Q: What does r2SCAN+U give for Li2TiO3 (space group #15)?
A: The unit cell volume (Z = 4) is 206.9 Å³ and the volume per atom is 8.620 Å³.

Q: What does r2SCAN+rVV10 give for Rb2NbVBr6 (space group #164)?
A: The volume of the conventional unit cell is 296.6 Å³, the number of formula units Z is 1 and the volume per atom is 29.66 Å³.

Task: estimate the r²SCAN result for Hf4VZn3 (space group P4/mmm).
Answer: cell volume (8 atoms) 143.6 Å³

Task: estimate the HSE06+D3 result for Ca2MgH6 (space group P-3m1).
Answer: cell volume 100.5 Å³, number of formula units Z 1 and volume per atom 11.17 Å³